DFT results

Ti<sub>2</sub>CGa MAX phase [P6<sub>3</sub>/mmc] by PET-MAD-S 1.6 (machine-learned potential) -> E<sub>f</sub> -0.89 eV/atom
LiNbO3-type TiMnO<sub>3</sub> by DFT (r2SCAN) -> E<sub>f</sub> -2.79 eV/atom; vs experimental value: TiMnO3 (R-3): formation enthalpy -1354 kJ/mol, or -2.8077 eV/atom (298 K)
Ir<sub>5</sub>Os<sub>2</sub>Hf<sub>4</sub>Si<sub>6</sub> [I4/mmm] by DFT (r2SCAN) -> E<sub>f</sub> -0.95 eV/atom
SnNb<sub>3</sub>H<sub>2</sub> [P4<sub>2</sub>/mmc] by DFT (r2SCAN) -> E<sub>f</sub> -0.29 eV/atom
Nb3Sb [Pm-3n] by SCAN (remark: doubtful: it includes the strain energy of another functional's geometry) -> E<sub>f</sub> -0.38 eV/atom
AlNaS<sub>2</sub> [R-3m] by r2SCAN+rVV10 -> E<sub>f</sub> -1.40 eV/atom
Ge<sub>2</sub>H<sub>2</sub>O<sub>3</sub> [R-3] by r2SCAN+D4 -> E<sub>f</sub> -1.10 eV/atom
hexagonal HgO [P3<sub>1</sub>21] by r2SCAN+rVV10 -> E<sub>f</sub> -0.45 eV/atom; vs experimental value: formation enthalpy -90.5 kJ/mol (yellow, hexagonal)
AsSI [P2<sub>1</sub>/c] by HSE06+D3 -> E<sub>f</sub> -0.18 eV/atom
In4SiS4 [I-4] by r2SCAN+rVV10 -> E<sub>f</sub> -0.55 eV/atom
Tl<sub>2</sub>PoSe<sub>4</sub> [C2/m] by r2SCAN+rVV10 -> E<sub>f</sub> -0.25 eV/atom
CuLi<sub>3</sub>C<sub>6</sub> [C2/m] by DFT-PBE -> E<sub>f</sub> 0.05 eV/atom